DFT results

BaS2 in Immm by r2SCAN -> unit cell volume 183.7 Å³, number of formula units Z 2, volume per atom 30.61 Å³